DFT results

## AlB3O6 (space group P21/c)
r2SCAN+rVV10 results
magnetic moment: 0.00 μB/formula unit